According to HSE06 hybrid DFT, Nb2SiP (P4mm) has a cell volume (Z = 1) of 61.80 Å³.
At the DFT (PBEsol) level, Sn9Si3O16 (C222) shows a cell volume of 799.2 Å³ and a number of formula units Z of 2.
At the DFT (PBEsol) level, germanium shows a cell volume of 182.8 Å³ and a number of atoms in the cell of 8.
At the PET-OMat-S (machine-learned potential) level, bismuth antimonide (P4/mmm) shows a cell volume (2 atoms) of 65.60 Å³.
At the r2SCAN meta-GGA level, LaGa2H (P-6m2) shows a cell volume (4 atoms) of 71.24 Å³.
According to PET-OMAD-S (machine-learned potential), Cs3Rb2AuBi2 (R-3m) has a cell volume (hexagonal axes, 24 atoms) of 1036 Å³.
At the PET-OMat-S (machine-learned potential) level, RuCoNi (I4mm) shows a cell volume of 70.67 Å³ and a number of atoms in the cell of 6.
According to SevenNet-l3i5 (machine-learned potential), Mo (Fm-3m) has a cell volume of 64.58 Å³ and a number of atoms in the cell of 4.
At the PET-MAD-S 1.6 (machine-learned potential) level, In2Te3 (R-3c) shows a cell volume (hexagonal axes, Z = 6) of 975.7 Å³.
According to PET-OMat-S+D3(BJ) (machine-learned potential), Li3BaSr2P3 (R32) has a cell volume (hexagonal axes) of 608.1 Å³ and a number of formula units Z of 3.
According to DFT (PBE), HgZnSeTe (R3m) has a cell volume (hexagonal axes) of 360.0 Å³ and a number of formula units Z of 3.
At the revPBE level, nickel arsenide (Fm-3m) shows a cell volume (Z = 4) of 121.8 Å³.
At the r2SCAN+SOC level, CdPbF6 (R-3) shows a cell volume (hexagonal axes, 24 atoms) of 373.7 Å³.
At the PET-OMAD-S (machine-learned potential) level, tungsten disilicide (Fmmm) shows a cell volume (12 atoms) of 160.5 Å³ and a volume per atom of 13.38 Å³.
According to r2SCAN+SOC, AgCuZn2 (I-4m2) has a cell volume of 112.4 Å³ and a number of formula units Z of 2.
According to r2SCAN meta-GGA, ZnIn2P2O7 (P-421m) has a cell volume of 420.5 Å³ and a number of atoms in the cell of 24.
At the r2SCAN+rVV10 level, CdBi2 (P2_1/c) shows a cell volume (12 atoms) of 367.1 Å³.
According to r2SCAN meta-GGA, Cu4TaO4 (P21/c) has a cell volume (36 atoms) of 453.2 Å³.
At the r2SCAN+rVV10 level, K4TlI5 (I4/mmm) shows a cell volume (Z = 2) of 855.6 Å³.
According to optB86b-vdW, ZnGaAsS (R3m) has a cell volume (hexagonal axes, 12 atoms) of 258.5 Å³.
According to DFT (PBEsol), rhombohedral cesium germanium iodide has a cell volume (hexagonal axes) of 600.1 Å³ and a number of atoms in the cell of 15.
At the r2SCAN meta-GGA level, CuGaBr4 (P-42c) shows a cell volume of 354.7 Å³ and a number of atoms in the cell of 12.
According to DFT (PBEsol), FeNi2Ge2As (Pnma) has a cell volume (24 atoms) of 313.2 Å³.
At the PET-MAD-S 1.6 (machine-learned potential) level, Y10CdAg (I4/mmm) shows a cell volume of 733.4 Å³ and a number of formula units Z of 2.